MS2 gives AlLaMgO4 in Aem2, orthorhombic (remark: doubtful: it includes the strain energy of another functional's geometry) a formation enthalpy of -3.1 eV per atom.